Calculated properties

PBEsol predicts that SrIrSi₃ [I4mm] has a phonon contribution to the resistivity at T = 300 K along the best-conducting axis of 21.23 μΩ-cm, a resistivity anisotropy ρ_max/ρ_min of 1.30, a Ziman resistivity ρe-ph at T = 77 K of 3.06 μΩ-cm, a temperature coefficient of the phonon-limited resistivity at 300 K of 0.39 % per K, a Drude scattering time τ at 300 K of 10.3 fs and an unscreened plasma energy ħω_p calculated with the PBEsol functional of 4.34 eV.
r²SCAN predicts that FeAsTe [P21/c] (temperature: 300) has a lattice contribution to the thermal conductivity at 300 K, maximized over direction (Boltzmann equation, r2SCAN functional) of 19.32 W m⁻¹ K⁻¹, an isotope-pure κph at T = 300 K, averaged over directions (BTE, r2SCAN) of 18.25 W m⁻¹ K⁻¹, a 4ph scattering rate Γ_4ph normalised by the total rate for heat-carrying modes at 300 K (BTE with r2SCAN force constants) of 2 %, a MFP below which phonons contribute 50% of κ_lat at 300 K (r²SCAN, BTE) of 93.0 nm, an a-axis lattice thermal conductivity at 300 K (r2SCAN, phonon BTE) of 17.45 W m⁻¹ K⁻¹ and a κ_lat,b (300 K, BTE, r2SCAN) of 18.14 W m⁻¹ K⁻¹.
PBEsol gives SiGe [P3m1] (at 3 gigapascals) a lowest Γ-point phonon frequency excluding acoustic modes (imaginary reported as negative) of 59.16 1/cm.
PET-OMat predicts that TaOsSb [F-43m] has a (∂P/∂T)_V at 300 K (MLIP) of 3.39 MPa/K.